{"compound": "BiLa₂Sb", "space_group": "P4/mmm, #123", "method": "PW91", "remark": "doubtful: it includes the strain energy of another functional's geometry", "energy of mixing ΔE_mix (reference states: LaSb and LaBi, both in space group Fm3̄m) [meV atom⁻¹]": 3.283}